First-principles data

According to hybrid DFT (HSE06), L12 Mn3Ir (Pm-3m) has a Mn spin magnetic moment m_s of 4.26 Bohr magnetons. Experimentally, it has an ordered moment of 2.6 μB (L12 (AuCu3 type), for Mn).